Computed values

* B2 CoFe: rVV10 total magnetic moment per formula unit 4.50 μB
* Sr2Ti3Ta4O18 (space group P21/c): DFT-r2SCAN total magnetic moment per formula unit 0.00 μB
* Hf₂GeSeS₄ (space group R3m): DFT-r2SCAN total magnetic moment per formula unit 0.00 μB
* Ba₃Ag₂AuBi₃ (space group Cmcm): DFT-r2SCAN total magnetic moment per formula unit 0.00 μB